According to r2SCAN, AlRhSc₂ in #216 has a mean atoms-in-molecules (AIM) charge on Sc of 1.32 e, a mean atoms-in-molecules (AIM) charge on Rh of -2.60 e and a mean atoms-in-molecules (AIM) charge on Al of -0.04 e.